Simulation summary

Task: estimate the an independent-particle absorption spectrum (r2SCAN, shifted to HSE06's gap) result for In₂GaSiSe₃ [P-3m1, No. 164].
Answer: calculated energy of the absorption threshold above the fundamental gap 0.14 eV, Δn(589 nm) 0.063 and RI at 589 nm 3.11

Task: estimate the an independent-particle absorption spectrum (r2SCAN, shifted to HSE06's gap) result for Cs₆Lu₈O₁₂(O₂)₃ [P-1, No. 2] (gap: HSE06, wavelength: 589, thickness: 500).
Answer: calculated energy of the absorption threshold above the fundamental gap 0.31 eV, RI at 589 nm 1.89 and Δn(589 nm) 0.065

Q: What does an independent-particle absorption spectrum (r2SCAN, shifted to G0W0's gap) give for Hf8O15 [Imm2]?
A: The calculated energy of the absorption threshold above the fundamental gap is 0.04 eV, the Δn(230 nm) is 1.285 and the RI at 230 nm is 3.07.